Calculated properties

1. CdCl2Cs2O6V2 (Cm): DFT (r2SCAN) elastic constant (C11) 46.7 GPa, elastic constant (C12) 11.6 GPa, elastic constant (C13) 12.4 GPa, elastic constant (C22) 63.9 GPa, elastic constant (C23) 18.3 GPa, elastic constant (C33) 29.4 GPa
2. C2NbTi (R3m), at the lattice parameters of TiCrC2: DFT (r2SCAN) lowest optical phonon at the zone centre (negative if imaginary) 258.8 cm⁻¹
3. SnSi2S6 (C2/c): DFT (r2SCAN) isochoric specific heat at 298 K 0.517 J/(g K)
4. Na10TaW2SbS16 (I-4): DFT (r2SCAN) density 3.09 g/cm³, energy above competing phases 17 meV/atom, cohesive energy 3.87 eV/atom
5. spinel Mg2GeO4(110)/orthorhombic Bi2S3(100) stack: r2SCAN+rVV10 with HSE06 band edges valence offset (film less substrate) -2.01 eV, conduction offset (film less substrate) 1.61 eV
6. Hg2Pb3S5 (I4/mmm): DFT (r2SCAN) (remark: doubtful: the gap is so narrow that the bands may be inverted) hole mass (harmonic mean over directions) 0.390 m_e
7. AgLa2S5Y (Cmc21), 300 K: DFT (r2SCAN) frequency below which heat is carried (50%) 72 cm-1, frequency below which heat is carried (90%) 142 cm-1
8. rhombohedral NaInS2(10-14)/cubic BaSnO3(110) stack: r2SCAN+rVV10 with HSE06 band edges valence offset (film less substrate) 1.85 eV, conduction offset (film less substrate) 2.07 eV
9. BaBi4In6 (P-6m2): r2SCAN+rVV10 (remark: elastically unstable) elastic constant (C11) 35.5 GPa, elastic constant (C12) 39.4 GPa, elastic constant (C13) 35.9 GPa, elastic constant (C33) 46.3 GPa, elastic constant (C44) 4.6 GPa
10. BiGaPd2Ti2 (I-42d): hybrid DFT (HSE06) calculated band gap 0.69 eV
11. As2Se3 (C2/m), O on Se's site, site 4i at 0.27 0 0.33, in the growth that favours it most: r2SCAN+rVV10 with HSE06 band edges formation energy with Fermi level at valence band top (charge +1) 1.69 eV, formation energy with Fermi level at valence band top (charge 0) 0.80 eV, formation energy with Fermi level at valence band top (charge -1) 1.89 eV, formation energy with Fermi level at valence band top (charge -2) 2.20 eV
12. FeVW (P4/nmm): DFT (r2SCAN) reflectance (450 nm) 60 %, reflectance (550 nm) 57 %, reflectance (633 nm) 55 %, reflectance (650 nm) 55 %
13. BeAsH (Pmc21): hybrid DFT (HSE06) calculated band gap 0.84 eV
14. C18H12N6NiS4 (P-1), at 4 GPa: HISS calculated smallest direct gap 2.235 eV
15. NaO3Pt (R-3): DFT (r2SCAN) states at the Fermi level per eV per atom of its element (Pt 5d) 0.14, states at the Fermi level per eV per atom of its element (O 2p) 0.078
16. GaLuPd (Pnma): DFT (r2SCAN) plasma frequency 4.39 eV, rms Fermi velocity 5.22 ×10⁵ m/s, resistivity times mean free path 14.1 ×10⁻¹⁶ Ω m², lowest plasma frequency 3.45 eV, highest plasma frequency 4.95 eV, resistivity times mean free path along best axis 11.3 ×10⁻¹⁶ Ω m²
17. amorphous GeO2, holes trapped by the film itself: hybrid DFT (HSE06) (remark: this method missed its lab check; a learned potential made the glass; only 2 of 6 sites gave a value) standard deviation over sites of the vertical level above valence band (charge +2 to +1) 0.07 eV
18. Ag4Ba3La (P4/mmm): DFT (r2SCAN) permittivity at 633 nm (ε1) 0.75, permittivity at 633 nm (ε2) 7.8
19. NiRh5V6 (Immm): DFT (r2SCAN) states at the Fermi level per eV per atom of its element (V 3d) 0.99, states at the Fermi level per eV per atom of its element (Ni 3d) 0.32, states at the Fermi level per eV per atom of its element (Rh 4d) 0.34
20. AlBN2 (P3m1), ε_biax = -0.5% in the (0001) plane: hybrid DFT (HSE06) calculated band gap 5.58 eV
21. HoSI (Pmmn): r2SCAN+rVV10 rms displacement along one axis at 0 K (Ho) 0.036 Å, rms displacement along one axis at 0 K (S) 0.051 Å, rms displacement along one axis at 0 K (I) 0.049 Å
22. C8H12Cu2O8P2 (P21/c): hybrid DFT (HSE06) calculated band gap 3.00 eV
23. Cu2InSc2 (P4/mbm): DFT (r2SCAN) shear modulus 50 GPa, Young's modulus 126 GPa
24. As3Sr2Zn2 (C2/m), conduction electrons: HSE06 + spin-orbit coupling Seebeck coefficient at 300 K (doping 1e+18 per cm³) -398 μV/K, Seebeck coefficient at 300 K (doping 1e+19 per cm³) -216 μV/K, Seebeck coefficient at 300 K (doping 1e+20 per cm³) -91 μV/K
25. Mg2Rh3Si (R-3m): DFT (r2SCAN) volume 15.2 Å³ per atom
26. AgBi2Cu2La (P-3m1): DFT (PBEsol) calculated band gap 0.00 eV
27. C16H16F3NO4 (P-1): r2SCAN+rVV10 energy above hull 260 meV/atom, cohesive energy 4.89 eV/atom, density 1.61 g/cm³
28. Cu3Pt3Rh2 (Immm): DFT (r2SCAN) states at the Fermi level per eV per atom of its element (Rh 4d) 1.05, states at the Fermi level per eV per atom of its element (Pt 5d) 0.48, states at the Fermi level per eV per atom of its element (Cu 3d) 0.22
29. CoGa8Li2 (P4/mmm): DFT (r2SCAN) root-mean-square Fermi velocity 9.12 10⁵ m/s, plasma frequency along a 6.95 eV, plasma frequency along b 6.95 eV, plasma frequency along c 5.00 eV
30. amorphous LaAlO3, oxygen vacancy (V_O), mean value for the sites sampled: hybrid DFT (HSE06) (remark: this method failed its lab check; a learned potential made the glass) transition level above valence band (+2/+1) 3.64 eV, transition level below conduction band (+2/+1) 1.62 eV, transition level above valence band (+1/0) 3.55 eV, transition level below conduction band (+1/0) 1.72 eV, transition level above valence band (0/-1) 4.78 eV, transition level below conduction band (0/-1) 0.48 eV
31. CsLiPaSe3 (Cmcm): r2SCAN+rVV10 magnetic moment 0.00 μB per atom
32. α-Al4SiC4(10-10)/hexagonal ZnO(10-10) stack: r2SCAN+rVV10 with HSE06 band edges valence offset (film less substrate) 1.90 eV, conduction offset (film less substrate) 1.31 eV